DFT results

crystal & functional & ¹³C hyperfine dipole–dipole term b at the C1 position [MHz] \\
\hline
NV⁻ center in diamond with Si at the back site under (+1, −2, −0.5)% strain & r2SCAN hyperfine tensor & 26.3 \\
+1 charge state of ClV with tin and germanium in one side position each and tin in a back position in 3C-SiC strained by (−0.8, +2, 0)% & r2SCAN hyperfine tensor & 18.7 \\